Computed values

Crystal & Symmetry & Theory & Remark & Total spin moment [μB/formula unit] \\
\hline
Ru3Co & #44 & HSE06 & another spin order may be lower & 1.32 \\
monoclinic HfO2 & P21/c & r²SCAN & - & 0.00 \\
MnFeB2 & #26 & PBE & - & 3.20 \\
CsPH2 & Imm2 & r²SCAN & - & 0.00 \\
NbV3O8 & #38 & r2SCAN+U & - & 4.00 \\
Fe4Co3Pd & I41/amd & TM & another spin order may be lower & 17.03 \\
FeCo6NiPd & Cm & r²SCAN & another spin order may be lower & 14.95 \\
lutetium titanate (Lu2Ti2O7) & #4 & r2SCAN+U & - & 0.00 \\
VTe3 & #11 & r2SCAN+rVV10 & - & 0.00 \\
HfTiFe4 & #164 & LDA & - & 5.36 \\
MnIF2 & #12 & r2SCAN+U+rVV10 & - & 5.0 \\
HfTaC2 & #123 & r²SCAN & - & 0.00 \\
iron diantimonide (FeSb2) & #58 & r²SCAN & - & 0.00 \\
CaYCrNbO6 & #7 & r²SCAN & - & 0.00 \\
LiAg16Cu7P8S32 & I-4 & r²SCAN & - & 0.00 \\
Cr6AlSi & #200 & r²SCAN & - & 0.00 \\
IrSF & #59 & r2SCAN+rVV10 & - & 0.00 \\
GdNiGeSi & #63 & r²SCAN & - & 0.00 \\
Sc3In3Sn4 & #65 & r²SCAN & - & 0.00 \\
Sr5In3 & #140 & r²SCAN & - & 0.31 \\
AcMn2Ge2 & #139 & r²SCAN & - & 0.00 \\
Pd4Pt11Hg2Bi12Te2 & #166 & r2SCAN+rVV10 & - & 0.00 \\
Ti2VMo2 & I4/mmm & r2SCAN+rVV10 & the magnetic order is undecided & 0.00 \\
MnFe2Co9 & #123 & AM05 & another spin order may be lower & 21.57 \\